Simulation summary

## Tl2CeUS4 in P2/m
r²SCAN+rVV10 results
computed electronic band gap: 0.61 eV

## Cr2CdRb3Cl9 in P-3m1, no. 164
HSE06 results
computed electronic band gap: 1.43 eV

## SnCrLiF6 in P312, no. 149
HSE06 results
computed electronic band gap: 4.26 eV

## PdCo2FeN in P4/mmm, no. 123
r2SCAN results
computed electronic band gap: 0.00 eV

## ScIn3O6 in R-3, no. 148
r²SCAN50 results
computed electronic band gap: 6.70 eV

## Mg4Sr2Ge3Si in P-4m2, no. 115
r2SCAN results
computed electronic band gap: 0.00 eV

## Sn2SrBa2O7 in I4/mmm, no. 139, at 10 GPa
GAM results
computed electronic band gap: 2.53 eV

## Pt3MgO6 in Cmmm, no. 65
HSE06 results
computed electronic band gap: 1.33 eV

## FeMnSe2I in C2/m, no. 12
r²SCAN+rVV10 results
computed electronic band gap: 0.63 eV

## InSb3SSe5 in Cm
r²SCAN+D3(BJ) results
computed electronic band gap: 0.69 eV

## GaNbRh2 in I4/mmm, no. 139
r2SCAN results
computed electronic band gap: 0.00 eV

## Be4TeO7 in F-43m, no. 216
r2SCAN results
computed electronic band gap: 2.39 eV

## CaCo2SiSn in I4mm, no. 107
LDA results
computed electronic band gap: 0.00 eV

## cesium tetrachlorocuprate(II) in Pnma, no. 62
r²SCAN+rVV10 results
computed electronic band gap: 0.73 eV

## Cs2NaAsBr6 in Fm-3m
sX-LDA results
computed electronic band gap: 2.86 eV

## TiInZnF6 in C2/c, no. 15
HSE06 results
computed electronic band gap: 3.34 eV